DFT results

1. monoclinic HfO2 (P21/c), Ca on Hf's site next to W on Hf's site: HSE (remark: some electrons of W_Hf(-3) may be the host's own) binding energy (positive if they attract) (Fermi level at the conduction band's bottom) -0.62 eV
2. ordered Hf0.5Zr0.5O2 (Pc, monoclinic), Y dopant on a Zr site paired with a Ga dopant on a Hf site, ordered arrangement of the alloy atoms: r²SCAN (remark: the host may rearrange around Ga_Hf–Y_Zr(+1); the host may rearrange around Ga_Hf(+1)) binding energy (positive if they attract) (Ga_Hf(+1) + Y_Zr(0) → Ga_Hf–Y_Zr(+1)) 0.77 eV
3. wurtzite aluminium nitride (P6_3mc, hexagonal), Zr dopant on an Al site paired with a C dopant on a N site: r²SCAN binding energy (positive if they attract) (C_N(0) + Zr_Al(+1) → C_N–Zr_Al(+1)) 0.43 eV, binding energy (positive if they attract) (C_N(-1) + Zr_Al(+1) → C_N–Zr_Al(0)) 0.97 eV, binding energy (positive if they attract) (C_N(-1) + Zr_Al(0) → C_N–Zr_Al(-1)) 0.15 eV
4. 2H-tungsten(IV) selenide, missing Se atom paired with a Re dopant on a W site: HSE (remark: the donor level of Re_W is probably too deep) binding energy (positive if they attract) (Fermi level at the valence band's top) 0.00 eV, binding energy (positive if they attract) (Fermi level at mid-gap) 0.42 eV, binding energy (positive if they attract) (Fermi level at the conduction band's bottom) 0.89 eV, binding energy (positive if they attract) (between neutral defects) 0.78 eV
5. α-aluminium oxide, Y dopant on an Al site paired with a N dopant on an O site: PBE0 (remark: the host may rearrange around N_O–Y_Al(+3)) binding energy (positive if they attract) (N_O(+3) + Y_Al(0) → N_O–Y_Al(+3)) 0.78 eV
6. baddeleyite (zirconium oxide), Ti dopant on a Zr site paired with a La dopant on a Zr site: r²SCAN (remark: the host may rearrange around La_Zr–Ti_Zr(+2); the host may rearrange around La_Zr(+1)) binding energy (positive if they attract) (La_Zr(+1) + Ti_Zr(+1) → La_Zr–Ti_Zr(+2)) 0.25 eV
7. monoclinic InGaZnO4 (indium gallium zinc oxide) (P2/m, monoclinic), missing In atom paired with a Li dopant on a Zn site, ordered arrangement of the alloy atoms: r²SCAN (remark: the host may rearrange around Li_Zn–v_In(-1); Li_Zn–v_In can rearrange into a lower defect; the host may rearrange around v_In(0)) binding energy (positive if they attract) (Li_Zn(-1) + v_In(0) → Li_Zn–v_In(-1)) 0.50 eV
8. 4H-carborundum (P6_3mc, hexagonal), Cl dopant on a C site paired with a C antisite on the Si site: r²SCAN (remark: C_Si–Cl_C can rearrange into a lower defect) binding energy (positive if they attract) (C_Si(0) + Cl_C(+3) → C_Si–Cl_C(+3)) 1.65 eV, binding energy (positive if they attract) (C_Si(0) + Cl_C(+2) → C_Si–Cl_C(+2)) 2.44 eV, binding energy (positive if they attract) (C_Si(0) + Cl_C(+1) → C_Si–Cl_C(+1)) 2.62 eV, binding energy (positive if they attract) (C_Si(0) + Cl_C(0) → C_Si–Cl_C(0)) 2.50 eV
9. bixbyite indium sesquioxide (Ia-3, cubic), F in an interstitial position paired with a missing In atom: HSE (remark: v_In–F_i(0) can rearrange into a lower defect; the host may rearrange around v_In–F_i(0); v_In–F_i can rearrange into a lower defect; F_i can rearrange into a lower defect) binding energy (positive if they attract) (Fermi level at mid-gap) 0.84 eV, binding energy (positive if they attract) (between neutral defects) 1.15 eV
10. c-boron monoarsenide, missing B atom paired with an As antisite on the B site: r²SCAN binding energy (positive if they attract) (As_B(+2) + v_B(-1) → As_B–v_B(+1)) 1.49 eV, binding energy (positive if they attract) (As_B(+1) + v_B(-1) → As_B–v_B(0)) 1.92 eV, binding energy (positive if they attract) (As_B(+1) + v_B(-2) → As_B–v_B(-1)) 2.25 eV
11. orthorhombic Si2N2O (disilicon dinitride oxide) (Cmc2_1, orthorhombic), missing Si atom paired with a missing O atom: r²SCAN (remark: the host may rearrange around v_Si(-2); v_Si can rearrange into a lower defect) binding energy (positive if they attract) (v_O(0) + v_Si(-2) → v_O–v_Si(-2)) 3.09 eV
12. B3 aluminium arsenide, missing As atom paired with a Si dopant on an Al site: HSE (remark: Si_Al–v_As can rearrange into a lower defect) binding energy (positive if they attract) (Fermi level at the valence band's top) -0.75 eV, binding energy (positive if they attract) (Fermi level at mid-gap) 0.18 eV, binding energy (positive if they attract) (Fermi level at the conduction band's bottom) 1.19 eV, binding energy (positive if they attract) (between neutral defects) 1.56 eV
13. zincblende zinc(II) sulfide (F-43m, cubic), Na dopant on a Zn site paired with a Na dopant on a Zn site: HSE binding energy (positive if they attract) (Na_Zn(-1) + Na_Zn(-1) + 2 h⁺ → Na_Zn–Na_Zn(0)) 1.58 eV, binding energy (positive if they attract) (Na_Zn(-1) + Na_Zn(-1) → Na_Zn–Na_Zn(-2)) -0.50 eV
14. wurtzite zinc(II) oxide (P6_3mc, hexagonal), Si dopant on a Zn site paired with a Cl dopant on an O site: HSE binding energy (positive if they attract) (Fermi level at the valence band's top) -1.40 eV, binding energy (positive if they attract) (Fermi level at mid-gap) -1.40 eV, binding energy (positive if they attract) (Fermi level at the conduction band's bottom) -1.40 eV, binding energy (positive if they attract) (between neutral defects) -1.40 eV
15. zinc-blende InP (F-43m), Mg on In's site next to P on In's site: HSE binding energy (positive if they attract) (Fermi level at the valence band's top) 0.60 eV, binding energy (positive if they attract) (Fermi level at mid-gap) 0.60 eV, binding energy (positive if they attract) (Fermi level at the conduction band's bottom) 0.16 eV, binding energy (positive if they attract) (between neutral defects) 1.46 eV
16. zincblende gallium(III) arsenide (F-43m, cubic), H in an interstitial position paired with an As antisite on the Ga site: HSE binding energy (positive if they attract) (As_Ga(0) + H_i(+1) → As_Ga–H_i(+1)) 1.43 eV, binding energy (positive if they attract) (As_Ga(0) + H_i(-1) → As_Ga–H_i(-1)) 1.03 eV